At the r2SCAN meta-GGA level, AlB2CoMn [Amm2] shows an average volume per atom of 9.2 A^3/atom.